With TASK, we obtain for chromium trioxide (Ama2, no. 40) a calculated excess of the least direct gap over the band gap in TASK of 0.04 eV.
Calculations on Ag2HgGeTe4 (I-4) with TASK yield a calculated excess of the least direct gap over the band gap in TASK of 0.00 eV.
With TASK, we obtain for 2H-cuprous aluminate a calculated excess of the least direct gap over the band gap in TASK of 0.57 eV.
With TASK, we obtain for silicon a calculated excess of the least direct gap over the band gap in TASK of 1.76 eV.
Calculations on SrHfSnS4 (Pnma, no. 62) with TASK yield a calculated excess of the least direct gap over the band gap in TASK of 0.00 eV.
Calculations on Cu2ZnIn2S5 (Cm) with TASK yield a calculated excess of the least direct gap over the band gap in TASK of 0.00 eV.